Calculated properties

Formula & Space group & Method & Remark & Result \\
\hline
NbO$_{8}$Ti$_{2}$Zr & P422 & r2SCAN & - & unit cell volume 124.5 Å³; number of atoms in the cell 12 \\
AsBeGaTe & P3m1 & r2SCAN+rVV10 & - & unit-cell volume 180.0 Å³; number of formula units Z 2 \\
CrN$_{5}$P$_{2}$ & C2/m & r2SCAN+rVV10 & - & cell volume V (32 atoms) 386.6 Å³ \\
Hf$_{3}$Se$_{9}$TeTi$_{2}$ & P3m1 & r2SCAN+D3(BJ) & - & unit cell volume 365.9 Å³; number of formula units Z 1 \\
Ti2Zn3Sn & Pmc21 & r2SCAN & - & volume of the conventional unit cell (12 atoms) 194.0 Å³ \\
Ru$_{2}$Sn$_{3}$Ti$_{3}$ & P-62m & r2SCAN & - & unit-cell volume 141.9 Å³; number of formula units Z 1; volume per atom 17.74 Å³ \\
Mg$_{2}$PdRh & Fm-3m & PBEsol & - & unit-cell volume 239.2 Å³; number of atoms in the cell 16; volume per atom 14.95 Å³ \\
BeMn$_{3}$Se$_{4}$ & R3m & r2SCAN+rVV10 & not the ground state & unit cell volume (hexagonal axes) 560.0 Å³; number of atoms in the cell 24 \\
β-O$_{3}$Te & - & r2SCAN+D3(BJ) & - & cell volume V (hexagonal axes) 273.2 Å³; number of formula units Z 6; volume per atom 11.38 Å³ \\
Al$_{3}$As$_{2}$P & Imm2 & GFN1-xTB (tight binding) & - & volume of the conventional unit cell 258.1 Å³; number of atoms in the cell 12; volume per atom 21.50 Å³ \\
SnTe & Cmc2$_{1}$ & rev-vdW-DF2 & - & conventional cell volume 257.0 Å³; number of atoms in the cell 8; volume per atom 32.13 Å³ \\
MgZnO2 & P-6m2 & PBEsol+D3(BJ) & - & unit cell volume 43.89 Å³; number of formula units Z 1; volume per atom 10.97 Å³ \\
C$_{13}$H$_{16}$N$_{4}$O$_{3}$ & P-1 & r2SCAN+rVV10 & - & unit cell volume (72 atoms) 638.6 Å³ \\
AlGe$_{3}$Ir$_{2}$Y$_{2}$ & Immm & r2SCAN & - & cell volume V (Z = 4) 607.0 Å³ \\
ilmenite-type GeMgO$_{3}$ & R-3 & PBEsol & - & unit cell volume (hexagonal axes) 293.4 Å³; number of formula units Z 6 \\
CuInSn & P42/mmc & r2SCAN & - & unit-cell volume (6 atoms) 128.3 Å³ \\
AlBP$_{2}$ & P-4m2 & rVV10 & - & volume of the unit cell 64.81 Å³; number of atoms in the cell 4 \\
HgTe$_{3}$Zn$_{2}$ & P3m1 & LDA & - & volume of the unit cell 176.7 Å³; number of atoms in the cell 6 \\
Ag$_{3}$KLi$_{2}$O$_{6}$ & C2/m & MACE-MPA-0 (machine-learned potential) & - & cell volume 688.3 Å³; number of formula units Z 4 \\
CuGeIn & F-43m & r2SCAN & - & conventional cell volume 238.4 Å³; number of atoms in the cell 12; volume per atom 19.87 Å³ \\
InBC & P-6m2 & PBE & - & unit cell volume (3 atoms) 37.47 Å³ \\
In$_{3}$Pd$_{2}$ & P-3m1 & r2SCAN+rVV10 & - & conventional cell volume 98.35 Å³; number of atoms in the cell 5 \\
Al$_{2}$ScTe$_{4}$ & P6$_{3}$mc & rev-vdW-DF2 & - & volume of the conventional unit cell (Z = 2) 430.6 Å³; volume per atom 30.76 Å³ \\
Hf6ZrTiN2 & Fm-3m & r2SCAN+D3(BJ) & - & unit-cell volume 708.5 Å³; number of formula units Z 4 \\
CuGeLi$_{3}$S$_{4}$ & P-42m & rev-vdW-DF2 & - & conventional cell volume 158.9 Å³; number of formula units Z 1 \\
Br$_{2}$HgO$_{2}$Pb$_{2}$ & C2/m & r2SCAN+rVV10 & - & unit-cell volume (Z = 2) 321.9 Å³; volume per atom 22.99 Å³ \\
AsO$_{12}$V$_{3}$Zn$_{2}$ & P1 & r2SCAN & - & volume of the conventional unit cell (18 atoms) 204.1 Å³ \\
As$_{2}$GaIn$_{3}$Sb$_{2}$ & P3m1 & PBEsol & - & unit-cell volume 239.6 Å³; number of formula units Z 1; volume per atom 29.95 Å³ \\
Sc2FeSi2 & C2/m & PBE & - & unit cell volume (20 atoms) 325.6 Å³ \\
B$_{2}$CCeNi$_{2}$ & I4/mmm & PET-OMat-S (machine-learned potential) & - & unit-cell volume 134.3 Å³; number of formula units Z 2 \\
GaZn$_{3}$ & I4/mmm & r2SCAN & - & unit-cell volume 120.6 Å³; number of atoms in the cell 8; volume per atom 15.07 Å³ \\
Co$_{2}$Ge & I4/mmm & r2SCAN & - & volume of the unit cell 70.86 Å³; number of atoms in the cell 6; volume per atom 11.81 Å³ \\